Lu(SH)S (#36)
functional: r²SCAN+rVV10
valence-band density-of-states effective mass: 1.0 m0
effective valence band density of states (300 K): 2.5e+19 cm^-3
splitting of the top two valence bands: 0.06 eV

V4MoMn5 (P4/mmm), (101) surface, 11.2 Å film
functional: LDA
remark: doubtful: it includes the strain energy of another functional's geometry
surface energy per unit area: 4.0 J/m2